Y-Ru-Au compound Y4RuAu in C2/c, #15 / r²SCAN / optical dielectric constant (real part, 633 nm) -0.89 / ε_2 at 633 nm 14
Sr-Rh-Al compound Sr2RhAl3 in P6_3/mmc, #194 / r²SCAN / optical dielectric constant (real part, 633 nm) 1.2 / ε_2 at 633 nm 17
Sc2Ir5ZnB2 in P4/mbm / r²SCAN / optical dielectric constant (real part, 633 nm) 12 / ε_2 at 633 nm 22
Pd-Ag-Zn compound Pd4Ag3Zn2 in C2/m, #12 / r²SCAN / optical dielectric constant (real part, 633 nm) -6.5 / ε_2 at 633 nm 14
CuScGeTe3 in Cmcm, #63 / r2SCAN+rVV10 / optical dielectric constant (real part, 633 nm) 19 / ε_2 at 633 nm 23
Sc-Ga compound ScGa in I4_1/amd, #141 / r²SCAN / optical dielectric constant (real part, 633 nm) -5.4 / ε_2 at 633 nm 15
AgZn3 in Pmm2 / r²SCAN / optical dielectric constant (real part, 633 nm) -5.9 / ε_2 at 633 nm 30
lanthanum iridium phosphide (LaIrP2) in R-3m, #166 / r²SCAN / optical dielectric constant (real part, 633 nm) 9.5 / ε_2 at 633 nm 19
L12 UIn3 / r²SCAN / optical dielectric constant (real part, 633 nm) -7.4 / ε_2 at 633 nm 34
YIr2In5 in Immm / r²SCAN / optical dielectric constant (real part, 633 nm) 2.8 / ε_2 at 633 nm 19
Y-Pd-Bi compound Y4Pd15Bi in P4/mmm, #123 / r²SCAN / optical dielectric constant (real part, 633 nm) 11 / ε_2 at 633 nm 18
yttrium americium nitride (YAmN2) in R-3m, #166 / r²SCAN / optical dielectric constant (real part, 633 nm) 4.7 / ε_2 at 633 nm 5.2
Mg2AgAl in Pmmm / r²SCAN / optical dielectric constant (real part, 633 nm) -34 / ε_2 at 633 nm 22
Zn-Ga-Al compound ZnGaAl5 in P4/mmm, #123 / r²SCAN / optical dielectric constant (real part, 633 nm) -36 / ε_2 at 633 nm 35
SrCa2PdPt6B2 in R-3m, #166 / r²SCAN / optical dielectric constant (real part, 633 nm) -7.4 / ε_2 at 633 nm 17
Sc-Rh-Ga compound Sc2RhGa in P4/mmm, #123 / r²SCAN / optical dielectric constant (real part, 633 nm) -0.90 / ε_2 at 633 nm 14
Mg-Pd-Ag compound Mg3PdAg2 in P4/mmm, #123 / r²SCAN / optical dielectric constant (real part, 633 nm) -12 / ε_2 at 633 nm 7.6
Ca6MgIn in I4/mmm / r²SCAN / optical dielectric constant (real part, 633 nm) -8.2 / ε_2 at 633 nm 4.7
Ca-Mg-Ag compound Ca2MgAg in Amm2, #38 / r²SCAN / optical dielectric constant (real part, 633 nm) -12 / ε_2 at 633 nm 5.3
Mn-Nb-Ga compound Mn2NbGa in P4/mmm, #123 / r²SCAN / optical dielectric constant (real part, 633 nm) 7.0 / ε_2 at 633 nm 27
Ba-Ca-Pt-In compound Ba2CaPt4In3 in P-4m2, #115 / r²SCAN / optical dielectric constant (real part, 633 nm) -5.3 / ε_2 at 633 nm 12
Ta-V-Ru compound TaVRu in I4mm, #107 / r²SCAN / optical dielectric constant (real part, 633 nm) 11 / ε_2 at 633 nm 31
cesium molybdenum arsenide (Cs2Mo3As3) in P-6m2, #187 / r2SCAN+rVV10 / optical dielectric constant (real part, 633 nm) 18 / ε_2 at 633 nm 10
Sr2MgPt2Al in Ibam / r²SCAN / optical dielectric constant (real part, 633 nm) -11 / ε_2 at 633 nm 18